Calculated properties

We ran r²SCAN+DMFT at 600 K with U = 3 eV, paramagnetic, with an assumed rate for phonons on orthorhombic MnIrO4 in Cmmm (u: 3.0, double counting: following, bands: r2scan, kelvin: 600) (remark: with mostly assumed scattering) and found that its paramagnet's resistivity at 600 K by DMFT is 215 μΩ cm and its paramagnet's Seebeck coefficient at 600 K by DMFT is -2 μV/K.